Simulation summary

DFT (LDA) run on HfMoS3Te [#156] finished: unit cell volume = 119.5 Å³, number of atoms in the cell = 6
PBEsol+D3(BJ) run on InAlTe2S [#8] finished: unit cell volume = 542.7 Å³, number of atoms in the cell = 20, volume per atom = 27.13 Å³
DFT (r2SCAN) run on Ni3Si7P10 [C222] finished: unit cell volume (40 atoms) = 692.0 Å³
PBE+D3(BJ) run on InTe [#160] finished: unit cell volume (hexagonal axes) = 422.1 Å³, number of atoms in the cell = 12
BEEF-vdW run on ZrTiNSe [P-6m2] finished: unit cell volume = 118.3 Å³, number of formula units Z = 2
r2SCAN+U run on RbCoF4 [#39] finished: unit cell volume (Z = 4) = 370.6 Å³, volume per atom = 15.44 Å³
PBE+D3(BJ) run on HfNI [R-3m] finished: unit cell volume (hexagonal axes) = 364.8 Å³, number of atoms in the cell = 18
r2SCAN+rVV10 run on bcc Ta finished: unit cell volume (2 atoms) = 35.76 Å³, volume per atom = 17.88 Å³